DFT results

When PtIr3 (P4/mmm) is calculated with PET-MAD-S 1.6 (machine-learned potential), the unit cell volume is 58.02 Å³ and the number of atoms in the cell is 4. When Ge2Si3C3 (Pm) is calculated with r2SCAN, the cell volume V (8 atoms) is 104.1 Å³. When CdZnP2O7 (C2) is calculated with MACE-MPA-0+D3(BJ) (machine-learned potential), the unit cell volume (Z = 2) is 256.8 Å³. We ran PET-OMAD-S+D3(BJ) (machine-learned potential) on Al2In4B2Sb3As5 (Amm2) and found that its volume of the unit cell (32 atoms) is 765.4 Å³ and its volume per atom is 23.92 Å³. We ran PBEsol on half-Heusler CoTiSb and found that its volume of the conventional unit cell (Z = 4) is 196.9 Å³. When BeCu2O3 (Cmc21) is calculated with r2SCAN+U, the unit cell volume (Z = 4) is 226.3 Å³ and the volume per atom is 9.430 Å³. We ran HSE06 on Al4Rh3Ru (P4/mmm) and found that its cell volume V is 104.3 Å³ and its number of formula units Z is 1. When Zn4S3Te (Cm) is calculated with Stillinger-Weber (force field), the conventional cell volume (16 atoms) is 355.2 Å³. When Ti4Ni4SiGe3 (P-43m) is calculated with MACE-MPA-0+D3(BJ) (machine-learned potential), the unit-cell volume is 173.0 Å³ and the number of atoms in the cell is 12. When Ga2CuAsS2 (I-4m2) is calculated with r2SCAN, the cell volume V (Z = 2) is 239.6 Å³ and the volume per atom is 19.97 Å³. We ran r2SCAN on ScBiBa2O6 (Fm-3m) and found that its unit cell volume is 589.2 Å³ and its number of formula units Z is 4. We ran r2SCAN on Fe2As (P4/nmm) and found that its unit-cell volume (Z = 2) is 83.88 Å³. We ran r2SCAN on In2Sc2Sb3F3 (C2) and found that its volume of the unit cell (Z = 2) is 512.5 Å³. We ran r2SCAN on Ca2PF (R-3m) and found that its volume of the conventional unit cell (hexagonal axes, Z = 3) is 250.4 Å³. When Ga2Mg3S6 (R3) is calculated with r2SCAN, the volume of the conventional unit cell (hexagonal axes) is 762.3 Å³ and the number of atoms in the cell is 33. When Ni3CoFe (Cmcm) is calculated with r2SCAN, the volume of the unit cell (20 atoms) is 216.3 Å³. We ran PBE on GaSc2N3 (P-3m1) and found that its unit cell volume (Z = 1) is 65.66 Å³. We ran PET-OMAD-S (machine-learned potential) on beta-PtO2 and found that its unit-cell volume (6 atoms) is 63.68 Å³. When ZnSiN2 (P41212) is calculated with r2SCAN, the unit cell volume is 169.8 Å³ and the number of formula units Z is 4. When NaIF2 (P63/mmc) is calculated with PBEsol+D3(BJ), the unit-cell volume is 161.5 Å³ and the number of formula units Z is 2. When AgSrSi3 (I4mm) is calculated with PBE, the unit-cell volume (10 atoms) is 200.0 Å³. We ran r2SCAN on Bi2Ag4O5 (Pmm2) and found that its volume of the conventional unit cell is 167.1 Å³ and its number of formula units Z is 1. When Pd2RaSb (Pnma) is calculated with r2SCAN, the unit cell volume (16 atoms) is 402.6 Å³. We ran AM05 on B20 CoSi (P213) and found that its conventional cell volume is 83.87 Å³ and its number of formula units Z is 4. We ran SevenNet-0 (machine-learned potential) on MoW2VC4 (Pmm2) and found that its unit-cell volume (Z = 1) is 81.70 Å³. We ran r2SCAN on Pd2Rb4AsP3 (Pm) and found that its conventional cell volume is 294.7 Å³ and its number of formula units Z is 1. We ran revPBE on PtNi (Pm-3m) and found that its unit cell volume is 27.13 Å³, its number of atoms in the cell is 2 and its volume per atom is 13.57 Å³. When Nb4N (Pm-3m) is calculated with PBEsol, the unit cell volume (Z = 1) is 76.70 Å³. When CaAgGa4 (Cmcm) is calculated with r2SCAN, the unit cell volume (Z = 4) is 464.4 Å³. We ran PBEsol on AlGa3P3N (Pm) and found that its cell volume V is 139.5 Å³ and its number of formula units Z is 1. We ran r2SCAN on Ba3CaMg2Sn3 (P4/nmm) and found that its unit cell volume is 631.6 Å³ and its number of atoms in the cell is 18. We ran SCAN on WSiC2 (P-4m2) and found that its unit-cell volume (Z = 1) is 46.81 Å³.